Pd12NiMg3 (#123) by r²SCAN -> d(log moment)/d(log volume) 2.14, K 151 GPa
TiCu3F8 (#21) by r2SCAN+U -> d(log moment)/d(log volume) -1.06, K 40.7 GPa